r2SCAN predicts that CaYAgCu in #216 has a density of states within about 0.4 eV of the Fermi level of 0.671 states/eV per atom.
r2SCAN-L predicts that Ti8AgPdZn2 in #139 has a density of states within about 0.4 eV of the Fermi level of 0.741 states/eV per atom.
r2SCAN+rVV10+SOC predicts that IrPdNi4Ge4Si2 in #107 has a density of states within about 0.4 eV of the Fermi level of 0.454 states/eV per atom.
LDA predicts that ordered NbPtSe2.5Te1.5 in #156 has a density of states within about 0.4 eV of the Fermi level of 0.510 states/eV per atom.
PBEsol predicts that Pd3Ni3Ag2AuSn6 in #146 (+1% (10-10) biaxial strain) has a density of states within about 0.4 eV of the Fermi level of 0.358 states/eV per atom, an energy relative to the unstrained cell of 2.031 meV/atom and a mean in-plane stress, positive in tension of 1.776 GPa.
r2SCAN+rVV10 gives Pd5AuCu2 in #139 a density of states within about 0.4 eV of the Fermi level of 0.807 states/eV per atom.
PBEsol predicts that La2Au2AlInGa4 in Pmm2 (2 + 2 superlattice) has a density of states within about 0.4 eV of the Fermi level of 0.299 states/eV per atom.
MVS predicts that Cd_Al (12-fold site) in Mn3CoAl4 in #123 (1/16 substitution) (remark: doubtful) has a density of states within about 0.4 eV of the Fermi level of 0.544 states/eV per atom, a spin polarisation near the Fermi level of -27.37 %, a net spin moment of the cell of 36.15 μB and a largest spin moment on one atom of 3.379 μB.
r2SCAN predicts that V_Al[0] (8-fold site) in Ru2CoAl3 in #123 (24-atom supercell) has a density of states within about 0.4 eV of the Fermi level of 0.793 states/eV per atom.
r2SCAN predicts that Ag_Pd (4-fold site) in Sc2IrPd3Si4 in #21 (1/9 substitution) has a density of states within about 0.4 eV of the Fermi level of 0.420 states/eV per atom.
r2SCAN predicts that Fe substituting for Ir in IrCoSi in P4/nmm (1 in 8) (remark: doubtful: the cells may be in different spin or electronic states, so their differences needn't come from the stated change) has a density of states within about 0.4 eV of the Fermi level of 0.601 states/eV per atom and a net spin moment of the cell of 14.67 μB.
optB88-vdW predicts that Ga_Al[0] (4-fold site) in ordered YZn2Ga0.5Al1.5 in #115 (30-atom supercell) has a density of states within about 0.4 eV of the Fermi level of 0.283 states/eV per atom.
vdW-DF-cx predicts that Zr2Ti2SiGe in Imma has a density of states within about 0.4 eV of the Fermi level of 0.847 states/eV per atom.
WC predicts that Y_Ti in Ti2Ag in #139 (1/18 substitution) has a density of states within about 0.4 eV of the Fermi level of 0.797 states/eV per atom.
r2SCAN gives ordered Ga4.5In1.5N in #164 a density of states within about 0.4 eV of the Fermi level of 0.363 states/eV per atom.
TM gives TaNb2N3 in #44 a density of states within about 0.4 eV of the Fermi level of 0.116 states/eV per atom.
optB86b-vdW gives Pt8CuAg in #83 a density of states within about 0.4 eV of the Fermi level of 1.148 states/eV per atom.
HSEsol gives MnFeNi10 in #12 a density of states within about 0.4 eV of the Fermi level of 0.255 states/eV per atom, a spin polarisation near the Fermi level of -12.52 % and a largest spin moment on one atom of 3.911 μB.
PBEsol gives Sr3Ga2As4 in #12 a density of states within about 0.4 eV of the Fermi level of 0.125 states/eV per atom.
optPBE-vdW predicts that Au5Ag in #123 has a density of states within about 0.4 eV of the Fermi level of 0.301 states/eV per atom.
HSE06 gives MgPd4As2 in #1 a density of states within about 0.4 eV of the Fermi level of 0.301 states/eV per atom.
r2SCAN+SOC gives VHg2Ga in #123 a density of states within about 0.4 eV of the Fermi level of 0.589 states/eV per atom.
r2SCAN+D3(BJ) gives ordered Hf0.25Zr0.25Ti0.5Se0.5Te1.5 in #6 ((2,2) superlattice) a density of states within about 0.4 eV of the Fermi level of 0.363 states/eV per atom.
HSE06 gives C_i[0] in Mg2Ag3In in #65 (36-atom supercell) a density of states within about 0.4 eV of the Fermi level of 0.231 states/eV per atom.